Calculated properties

monoclinic Au₇Ga₃Sn (space group C2/m) | DFT-r2SCAN | spectral width of the indefinite-permittivity range 0.00 eV | average interband ε₂ between 800 and 2500 nm 50
CaFe2O4-type BaLa₂O₄, conduction electrons | HSE06 with spin–orbit coupling | Seebeck coefficient at 600 K and a carrier concentration of 1e+18 cm⁻³ -562 uV/K | Seebeck coefficient at 600 K and a carrier concentration of 1e+19 cm⁻³ -365 uV/K | Seebeck coefficient at 600 K and a carrier concentration of 1e+20 cm⁻³ -178 uV/K | Seebeck coefficient at 600 K and a carrier concentration of 1e+21 cm⁻³ -43 uV/K
ScSi2 (space group P6/mmm) | rSCAN (remark: doubtful: it includes the strain energy of another functional's geometry) | relative energy vs. the Cmcm polymorph 159.7 meV atom⁻¹
CuRhO₂(101̄4)/SiGe(110) stack | r2SCAN+rVV10 | closest atomic contact across the interface 1.62 angstrom
rhombohedral Ca₂Pd₃Au (space group R3̄m), neutral H interstitial (Hᵢ), calculated in a cell of 24 atoms | HSEsol | density of states N(E) averaged over approximately EF ± 0.4 eV 0.299 states/eV per atom
rhombohedral Ba₂Mg₃Al (space group R3̄m) | DFT-r2SCAN (remark: metallic, and in good metals electrons carry most of the heat) | carrier thermal conductivity at 300 K according to the Wiedemann–Franz law 11 W/mK | K/G 1.62 | longitudinal wave speed cL 3.85 km s⁻¹ | transverse sound velocity 2.24 km s⁻¹ | mean sound velocity vm 2.48 km s⁻¹ | θD 234 K | minimum lattice thermal conductivity 0.46 W/mK
perovskite LaWN₃, holes in the valence band | HSE06 with spin–orbit coupling | Seebeck coefficient at 600 K and a carrier concentration of 1e+18 cm⁻³ 728 uV/K | Seebeck coefficient at 600 K and a carrier concentration of 1e+19 cm⁻³ 529 uV/K | Seebeck coefficient at 600 K and a carrier concentration of 1e+20 cm⁻³ 333 uV/K | Seebeck coefficient at 600 K and a carrier concentration of 1e+21 cm⁻³ 153 uV/K
orthorhombic TiGe (space group Pnma), (210) slab, outermost layer Ge, subsurface Ti | DFT-r2SCAN | scalar surface stress ½ Tr f (positive if tensile) 2.6 N/m
ZnCuAl4O8 (space group F-43m) | AM05 | net spin moment 0.07 Bohr magnetons per atom
L10 PdAu (space group P4/mmm) | DFT-r2SCAN | mean atoms-in-molecules (AIM) charge on Pd 0.07 e | mean atoms-in-molecules (AIM) charge on Au -0.07 e
monoclinic Be₂Si₂AsP₃ (space group C2), Al at the Si position (Al(Si)) | r2SCAN with HSE06 band edges | (0/-) thermodynamic transition level above the valence band edge 0.06 eV | (0/-) thermodynamic transition level below the conduction band edge 1.62 eV
monoclinic W₄Mo₃ (space group C2/m) | PET-OMAD-S (machine-learned potential) | E_f 0.00 eV atom⁻¹